DFT results

BaMgPO4F (No. 15); r2SCAN; unit cell volume (Z = 4): 426.8 Å³
β-oxygen (O); LDA; cell volume V (hexagonal axes, 6 atoms): 92.73 Å³
Sc3Co2Ge3 (No. 63); r²SCAN+rVV10; cell volume: 522.2 Å³; number of atoms in the cell: 32
Fe2Ni6Cu (C2/m); r2SCAN; conventional cell volume (Z = 2): 196.2 Å³